1. AuAsO₄ [C2/c, monoclinic]: HSE06 hybrid DFT high-frequency dielectric constant 3.64, real part of the refractive index 1.91, linear birefringence 0.260, sub-bandgap reflectance 0.097, electronic polarizability 10.3 Å³ per formula unit
2. SbAsP2 [Cm]: r2SCAN and r2SCAN+rVV10 high-frequency dielectric constant 19.1, ionic dielectric constant 0.81, real part of the refractive index 4.37, linear birefringence 0.232, sub-bandgap reflectance 0.394, electronic polarizability 19.1 Å³ per formula unit
3. MgSeF₆ [P2₁/c, monoclinic]: r2SCAN meta-GGA high-frequency dielectric constant 2.44, ionic dielectric constant 7.61, real part of the refractive index 1.56, linear birefringence 0.004, sub-bandgap reflectance 0.048, electronic polarizability 8.20 Å³ per formula unit
4. BaSr(SO₄)₂ [P3̄m1, trigonal]: HSE06 hybrid DFT high-frequency dielectric constant 2.30, real part of the refractive index 1.52, linear birefringence 0.009, sub-bandgap reflectance 0.042, electronic polarizability 14.7 Å³ per formula unit
5. SrCuO₂ [Cmcm, orthorhombic]: PBEsol+U high-frequency dielectric constant 6.48, ionic dielectric constant 7.17, real part of the refractive index 2.55, linear birefringence 1.342, sub-bandgap reflectance 0.190, electronic polarizability 8.69 Å³ per formula unit
6. dicobalt trisulfate (Co₂(SO₄)₃) [R3̄c, rhombohedral]: HSE06 hybrid DFT high-frequency dielectric constant 3.84, real part of the refractive index 1.96, linear birefringence 0.108, sub-bandgap reflectance 0.105, electronic polarizability 25.3 Å³ per formula unit
7. BaAlRuO6 [P312]: HSE06 hybrid DFT high-frequency dielectric constant 4.52, real part of the refractive index 2.13, linear birefringence 0.232, sub-bandgap reflectance 0.130, electronic polarizability 16.2 Å³ per formula unit
8. La₃MnAlS₇ [P6₃, hexagonal]: HSE06 hybrid DFT high-frequency dielectric constant 6.09, real part of the refractive index 2.47, linear birefringence 0.004, sub-bandgap reflectance 0.179, electronic polarizability 41.5 Å³ per formula unit
9. potassium hexafluoroaurate(V) (KAuF₆) [R3̄m, rhombohedral]: r2SCAN meta-GGA (remark: has imaginary modes) high-frequency dielectric constant 2.45, real part of the refractive index 1.57, linear birefringence 0.056, sub-bandgap reflectance 0.049, electronic polarizability 9.40 Å³ per formula unit, highest polar LO phonon frequency 661 cm-1
10. Ruddlesden–Popper antiperovskite Li₇O₂Br₃: r2SCAN meta-GGA high-frequency dielectric constant 3.27, ionic dielectric constant 8.95, real part of the refractive index 1.81, linear birefringence 0.000, sub-bandgap reflectance 0.083, electronic polarizability 17.2 Å³ per formula unit
11. Ba₇Ti(BO₃)₆ [R3̄, rhombohedral]: HSE06 hybrid DFT high-frequency dielectric constant 3.13, real part of the refractive index 1.77, linear birefringence 0.017, sub-bandgap reflectance 0.077, electronic polarizability 46.8 Å³ per formula unit
12. calcium metavanadate (CaV₂O₆) [C2/m, monoclinic]: r2SCAN meta-GGA high-frequency dielectric constant 4.67, ionic dielectric constant 13.9, real part of the refractive index 2.16, linear birefringence 0.365, sub-bandgap reflectance 0.135, electronic polarizability 14.6 Å³ per formula unit
13. Li2NiW2O8 [P-1]: HSE06, on the structure from r2SCAN+U high-frequency dielectric constant 4.18
14. CuZnF₅ [P2₁/c, monoclinic]: r2SCAN and HSE06 high-frequency dielectric constant 3.21, ionic dielectric constant 5.83, real part of the refractive index 1.79, linear birefringence 0.060, sub-bandgap reflectance 0.080, electronic polarizability 8.16 Å³ per formula unit
15. Cs₃IO₅ [Cmcm, orthorhombic]: r2SCAN meta-GGA high-frequency dielectric constant 2.90, ionic dielectric constant 5.56, real part of the refractive index 1.70, linear birefringence 0.048, sub-bandgap reflectance 0.068, electronic polarizability 18.5 Å³ per formula unit
16. AgAuF₅ [P1̄, triclinic]: r2SCAN and HSE06 high-frequency dielectric constant 3.48, ionic dielectric constant 2.03, real part of the refractive index 1.86, linear birefringence 0.595, sub-bandgap reflectance 0.091, electronic polarizability 11.6 Å³ per formula unit
17. BaHfGeO₅ [C2/c, monoclinic]: HSE06 hybrid DFT high-frequency dielectric constant 3.44, real part of the refractive index 1.85, linear birefringence 0.053, sub-bandgap reflectance 0.090, electronic polarizability 12.7 Å³ per formula unit
18. SrSnB₂S₆ [R3̄, rhombohedral]: HSE06 hybrid DFT high-frequency dielectric constant 5.39, real part of the refractive index 2.32, linear birefringence 0.496, sub-bandgap reflectance 0.158, electronic polarizability 32.1 Å³ per formula unit
19. orthorhombic yttrium manganate [Pnma, orthorhombic]: HSE06 hybrid DFT high-frequency dielectric constant 4.92, real part of the refractive index 2.22, linear birefringence 0.085, sub-bandgap reflectance 0.143, electronic polarizability 7.69 Å³ per formula unit; vs measured: YMnO3 (hexagonal, P63cm): refractive index = 4 (far infrared, 15 to 50 cm-1, far-infrared transmission)
20. KTlRe2O8 [Pmn21]: r2SCAN meta-GGA high-frequency dielectric constant 3.06, minimum optical phonon frequency at q = 0 26 cm-1, wavenumber of the highest vibrational mode at the Brillouin zone center with TO–LO splitting 1002 cm-1
21. Ag2ZnSiTe4 [I-4]: r2SCAN and r2SCAN+rVV10 high-frequency dielectric constant 9.26, ionic dielectric constant 1.87, real part of the refractive index 3.04, linear birefringence 0.007, sub-bandgap reflectance 0.255, electronic polarizability 41.1 Å³ per formula unit
22. Ba12Cl5F19 [P-62m]: r2SCAN meta-GGA high-frequency dielectric constant 2.61, ionic dielectric constant 7.29, real part of the refractive index 1.62, linear birefringence 0.008, sub-bandgap reflectance 0.055, electronic polarizability 61.0 Å³ per formula unit
23. Na2BaTi2Si4O14 [Ima2]: HSE06 hybrid DFT high-frequency dielectric constant 2.96, real part of the refractive index 1.72, linear birefringence 0.042, sub-bandgap reflectance 0.070, electronic polarizability 27.7 Å³ per formula unit; vs measured: refractive index = 1.727 (batisite, at 589 nm, least principal value)
24. InSiTe [R-3m]: r2SCAN and r2SCAN+rVV10 high-frequency dielectric constant 9.52, ionic dielectric constant 1.63, real part of the refractive index 3.08, linear birefringence 0.216, sub-bandgap reflectance 0.261, electronic polarizability 15.8 Å³ per formula unit
25. Mg₄P₆N₁₂Se [I4̄3m, cubic]: HSE06 hybrid DFT high-frequency dielectric constant 3.68, real part of the refractive index 1.92, linear birefringence 0.000, sub-bandgap reflectance 0.099, electronic polarizability 32.5 Å³ per formula unit
26. PrAlH₆ [R3̄m, rhombohedral]: r2SCAN meta-GGA (remark: has imaginary modes) high-frequency dielectric constant 5.90, real part of the refractive index 2.43, linear birefringence 0.024, sub-bandgap reflectance 0.174, electronic polarizability 11.2 Å³ per formula unit, highest polar LO phonon frequency 1582 cm-1
27. NbOF3 [Cmcm]: HSE06 hybrid DFT high-frequency dielectric constant 3.21, real part of the refractive index 1.79, linear birefringence 0.311, sub-bandgap reflectance 0.081, electronic polarizability 6.49 Å³ per formula unit
28. Zr₃O₃N₂ [Cm, monoclinic]: HSE06 hybrid DFT high-frequency dielectric constant 5.01, real part of the refractive index 2.24, linear birefringence 0.067, sub-bandgap reflectance 0.146, electronic polarizability 15.7 Å³ per formula unit
29. tricalcium dibismuthide (Ca₃Bi₂) [P3̄m1, trigonal]: r2SCAN and r2SCAN+rVV10 high-frequency dielectric constant 9.02, ionic dielectric constant 6.53, real part of the refractive index 3.00, linear birefringence 0.181, sub-bandgap reflectance 0.250, electronic polarizability 30.4 Å³ per formula unit
30. scheelite-type yttrium vanadate [I4₁/a, tetragonal]: r2SCAN meta-GGA high-frequency dielectric constant 4.59, ionic dielectric constant 11.0, real part of the refractive index 2.14, linear birefringence 0.094, sub-bandgap reflectance 0.132, electronic polarizability 9.21 Å³ per formula unit; vs measured: YVO4 (I41/amd): size of the birefringence = 0.2225 (single crystal, at 633 nm, 298 K); YVO4 (tetragonal, I41/amd): refractive index = 2.1 (single crystal, average index)
31. InZr₂(PO₄)₃ [R3̄c, rhombohedral]: r2SCAN meta-GGA high-frequency dielectric constant 3.21, ionic dielectric constant 22.0, real part of the refractive index 1.79, linear birefringence 0.058, sub-bandgap reflectance 0.080, electronic polarizability 27.2 Å³ per formula unit
32. MgNbRuIn [F4̄3m, cubic]: HSE06 hybrid DFT high-frequency dielectric constant 25.1, real part of the refractive index 5.01, linear birefringence 0.000, sub-bandgap reflectance 0.445, electronic polarizability 14.3 Å³ per formula unit